Computed values

Hf2Ta3VC6 (C2/m) by PBEsol -> bulk elastic modulus 299 GPa
C9H7N5 (P-1) by r2SCAN+rVV10 shifted to the HSE06 gap -> refractive index in the long-wavelength limit 1.80, optical dielectric constant 3.22, refractive index at a wavelength of 589 nm 1.84, long-wavelength refractive-index anisotropy 0.318, birefringence at 589 nm 0.368, Vd 22
Sn substituting for Si at the C54-TiSi2(010)/Si(001) interface, at a coverage of 1.35 × 10¹⁴ atoms cm⁻² by HSE06 (remark: an idealized interface; the same calculation in r2SCAN failed its lab check) -> n-type SBH 0.36 eV, φB,p 0.79 eV
K2TlLaF8 (P2/m) by r2SCAN -> volume 16 Å³ per atom
HoMn2O5 (Pbam) by r2SCAN+U -> shear modulus μ 92.8 GPa, Young's modulus 238 GPa, lateral contraction ratio ν 0.28, density ρ 6.80 g/cm³, bulk modulus 173 GPa, universal elastic anisotropy index 0.36 [experimental value: density 6.69 g/cm³ (X-ray)]
AlTaO4 (Cmmm) by HSE06 -> calculated bandgap energy 3.5 eV
Ba on BAs(110) by r2SCAN with HSE06 band edges (remark: this method failed a lab check: a barrier's change between two contacts on one III–V crystal; this method failed a lab check: a barrier's change between two nitrides or other such compounds on Si or Ge) -> electron Schottky barrier 1.42 eV, hole Schottky barrier 0.34 eV
TiSiSe (P4/nmm) by r2SCAN -> volume 17 Å³ per atom